With r²SCAN+rVV10, we obtain for hexagonal indium gallium telluride InGa3Te4 (No. 186) an effective mass of electrons in the (001) plane of 0.26 m₀ and a m_e*[001] of 0.33 m₀.

With HSE06, we obtain for trigonal Rb2Y2TeS3 (No. 156) a calculated minimum direct band gap of 2.68 eV, a calculated band gap with SOC of 1.47 eV and a calculated smallest direct gap including spin–orbit coupling (SOC) of 2.45 eV.

Calculations on the (110) surface of tetragonal Ga2TeSe2 (No. 109) (half a layer of Se termination above Ga, from the bulk band edges) with r²SCAN+rVV10 yield a VBM depth below vacuum of 5.6 eV.

Calculations on tetragonal intermetallic MnFeIr2 (No. 123) with r2SCAN yield an interband ε_2 at 3 eV of 24 and an interband ε_2 at 5 eV of 8.5.

With r2SCAN, we obtain for orthorhombic intermetallic ZrPtZn (No. 63) an intrinsic resistivity at 300 K of 39 micro-ohm cm.

With r²SCAN+rVV10, we obtain for neutral V_Mn in NiAs-type MnTe (Mn-rich) a defect formation energy without geometry optimisation of 1.12 eV.

Calculations on tetragonal intermetallic Sc9GaAl2 (No. 123) with r2SCAN yield a net magnetization of 0.24 T and a spin polarization P at the Fermi energy of 61 %.

Calculations on the (101) surface of tetragonal intermetallic Fe2Ir (No. 139) with r2SCAN yield an E_surf of 2.7 J/m^2.

Calculations on Nb3Ge5 (I-42m) with r2SCAN yield a ρ of 7.96 g/cm^3, an energy above the lowest-energy combination of other phases of 52 meV per atom, a crystal binding energy relative to isolated atoms of 5.15 eV atom⁻¹ and a density of states at the Fermi energy of 0.44 per eV per atom.

Calculations on CaZnGa (C2/m) with r2SCAN yield a stiffness matrix element C46 of 11.0 GPa.

With WC, we obtain for tetragonal scandium telluride Sc2Te (No. 139) (+3% biaxial strain in the (001) plane) a DOS within ~0.2 eV of E_F of 1.135 states/eV per atom.

Calculations on Al on Hf's site in HfTi3O8 (P-1) with DD-RSH-CAM yield an ε(+/-) − E_v of 1.91 eV and an E_c − ε(+/-) of 2.96 eV.

Calculations on monoclinic C15H14BrNO (No. 5) with r²SCAN+rVV10 yield an energy above hull (E_hull) of 219 meV per atom, a crystal binding energy relative to isolated atoms of 5.00 eV atom⁻¹ and a ρ of 1.59 g/cm^3.

Calculations on MoZrTi2O8 (P422) (at 1.5 GPa) with HSE06 yield a net magnetization of 0.2 Bohr magnetons per atom.

With r2SCAN, we obtain for monoclinic intermetallic Sr3Pd4Zn2 (No. 12) a stiffness matrix element C46 of 7.4 GPa.

Calculations on N_O in rhombohedral Ba3SrZn2W2O12 (No. 160) (site 9b at 0.17 0.83 0.08) with r²SCAN with HSE06 band edges yield an E_ZPL (electron capture, initial charge 0) of 2.87 eV, a reorganisation energy λ for electron capture by a centre of charge 0 of 1.52 eV, an average phonon energy for electron capture in charge state 0 of 50 meV, a lower limit on the Huang–Rhys factor for electron capture by a center of charge 0 of 30.5, a classical barrier for nonradiative electron capture in the 0 charge state of 0.30 eV and a luminescence band maximum for radiative capture of an electron by the defect with charge 0 of 1.34 eV.

With r²SCAN+rVV10, we obtain for tetragonal InGaAs2(100) [zincblende (110)]/trigonal Ba3MgNb2O9(11-20) a work of separation of 0.937 J/m^2, a shortest interatomic distance across the interface of 2.18 Å and an interface dipole barrier of 1.06 eV.

Calculations on monoclinic sodium yttrium zirconium selenide Na2Y2ZrSe6 (No. 12) with r²SCAN+rVV10 yield an effective mass of holes in the b direction of 0.43 m₀, an effective hole mass parallel to a of 0.49 m₀ and an effective mass of holes along c* of 4.8 m₀.

Calculations on a-Sb50Ge17Se33 with r²SCAN+rVV10 (remark: a learned potential made the glass; this method failed its lab check; its conductivities tend to be low) yield an Allen–Feldman thermal conductivity κ_AF at 300 K of 0.157 W/(m·K) and a thermal diffusivity at 300 K of 0.118 mm²/s.

With r2SCAN, we obtain for the (11-1) surface of monoclinic Sr2CaGe2N2 (No. 11) an E_surf of 0.8 J/m^2.

With r²SCAN+rVV10, we obtain for monoclinic potassium thallium thorium sulfide K3TlTh2S6 (No. 12) an electron band mass of 1.00 m₀.

With r2SCAN, we obtain for orthorhombic titanium indium antimonide Ti6InSb (No. 38) a stiffness matrix element C11 of 216 GPa, a stiffness matrix element C12 of 77.5 GPa, a stiffness matrix element C13 of 60.1 GPa, a stiffness matrix element C22 of 173 GPa, a stiffness matrix element C23 of 82.2 GPa and a stiffness matrix element C33 of 195 GPa.

Calculations on rhombohedral Sr2AgO2Cl (No. 166) with r2SCAN yield an energy above hull (E_hull) of 0.0 meV per atom, a crystal binding energy relative to isolated atoms of 4.53 eV atom⁻¹ and a ρ of 4.38 g/cm^3.

With vdW-DF3-opt2, we obtain for rhombohedral lead germanide PbGe3 (No. 160) (remark: doubtful: it includes the strain energy of another functional's geometry) a formation energy of 0.2 eV atom⁻¹.

Calculations on H_i in orthorhombic magnesium tin oxide MgSn2O3 (No. 62) with HSE06 yield an ε(+/-) − E_v of 1.12 eV and an E_c − ε(+/-) of 0.51 eV.

With HSE06, we obtain for the (101) surface of NdSF (P4/nmm) (ending in S over F, from the bulk band edges) (remark: 4f levels left out) a surface electron affinity of 4.5 eV.

Calculations on the (110) surface of orthorhombic intermetallic Ti2VAl3 (No. 65) (half a layer of V termination above Al) with r2SCAN yield a scalar surface stress ½ Tr f (positive if tensile) of 0.9 N/m.

With LDA, we obtain for trigonal AlSCl (No. 156) (+1% uniaxial strain along [1-100]) an E_strained − E_unstrained of 0.385 meV per atom and a tension-positive uniaxial stress of 0.814 GPa.

With r²SCAN+U, we obtain for cubic Mn2Cm2O7 (No. 227) a formation energy of -2.7 eV atom⁻¹.

With HSE06+BSE, we obtain for cubic perovskite KTaO3 a n(589 nm) with excitonic effects of 2.375. When it is measured, the refractive index is 2.24 (cubic perovskite, single crystal, paraelectric phase).

With HSE06, we obtain for cubic intermetallic CoIn2 (No. 225) (remark: doubtful: a missing or small moment may come from starting with too little spin, or none) a wavenumber of the lowest-lying optical phonon at the Brillouin zone centre (negative if imaginary) of 148.9 1/cm.

Calculations on triclinic Ag(AsF6)2 (No. 2) with HSE06 yield an optical dielectric constant of 2.27, an optical refractive index of 1.51, a double refraction of 0.116, a reflectivity below the band gap of 0.041 and a high-frequency polarizability α_∞ of 13.5 Å³ per formula unit.